Q: What does vdW-DF3-opt2 give for B19 TiPd?
A: The formation energy is -0.6 eV/atom.

Q: What does r2SCAN give for TiCoPdSn in I-4m2?
A: The unscreened plasma energy of free electrons is 2.53 eV, the least unscreened plasma energy over polarisations is 2.36 eV, the lowest plasmon is 14.53 eV, the sunlight absorbed by an opaque piece is 47 %, the daylight through a 10 nm film is 22 % and the width of hyperbolic range is 0.00 eV.

Q: What does r2SCAN give for Fr6Rb2Cu5Ag3 in Fmmm?
A: The volume is 41 Å³/atom.

Task: estimate the r2SCAN result for NbNi2 in Immm.
Answer: lowest optical phonon at the zone centre (negative if imaginary) 169.4 cm⁻¹

Task: estimate the PBEsol result for AgCd2BO4 in I-42m.
Answer: lowest optical phonon at the zone centre (negative if imaginary) 46.12 cm⁻¹

Q: What does r²SCAN+U give for GaNpSn2Br8 in P2/m?
A: The energy above hull is 71 meV/atom and the density is 4.54 g/cm³.

Task: estimate the r2SCAN result for B19 MoIr.
Answer: rms displacement along one axis at 298 K (Mo) 0.052 Å and rms displacement along one axis at 298 K (Ir) 0.048 Å

Q: What does r²SCAN+SOC give for Cu2MgSnS4 in I-42m (remark: The undoped crystal's own electrons and holes change the coefficient by 10 μV/K or more up to 10¹⁸ per cm³ at 600 K and up to 10¹⁹ at 900 K, and the second set's often at heavier doping and lower temperature too. Those values, of which some even have their sign reversed, hang on the gap, and on giving electrons and holes the same relaxation time. r2SCAN usually makes a gap too narrow. HSE06 gives these bands a gap of 1.47 eV)?
A: The undoped Seebeck coefficient with scattering by density of states (300 K) is -997 μV/K, the undoped Seebeck coefficient with scattering by density of states (600 K) is -488 μV/K and the undoped Seebeck coefficient with scattering by density of states (900 K) is -312 μV/K.

Task: estimate the r²SCAN+rVV10 result for K2SiF6(110) on a CuGaSe2(110) substrate.
Answer: work of separation 0.233 J/m², shortest distance across 2.15 Å and interface dipole -0.675 eV

Q: What does HSE06 give for Pt2Mo-type VNi2 in Immm (-2.4% biaxial strain in the (001) plane, other dimensions held)?
A: The computed band gap is 0.0 eV.

Q: What does r²SCAN+U give for Mn2FeCr3O8 in R-3m (evaluated at temperature T = 600 K)?
A: The frequency below which heat is carried (50%) is 77 cm-1 and the frequency below which heat is carried (90%) is 229 cm-1.

Q: What does r2SCAN give for NbMo3Co3 in P-6m2?
A: The lattice constant a is 4.776 Å, the lattice constant c is 4.757 Å, the density is 9.852 g/cm³, the mean distance to the nearest neighbour is 2.463 Å, the shortest distance from Nb to its first shell of neighbours is 2.757 Å and the longest distance from Nb to its first shell of neighbours is 2.994 Å.

Q: What does r2SCAN give for CdSe3I2 in P-1?
A: The magnetic moment is 0.0 μB/atom.

Q: What does r2SCAN give for CrPd4PtP in P4/mmm?
A: The formation energy is -0.4 eV/atom.

Task: estimate the r2SCAN result for U2PtSi3 in Pmm2.
Answer: formation energy -0.7 eV/atom

Q: What does MACE-MPA-0 (machine-learned potential) give for ScGeIO6 in P312 (lattice parameters set to ScPbIO6 values) (remark: without LO-TO splitting)?
A: The highest zone-center phonon is 625 cm-1.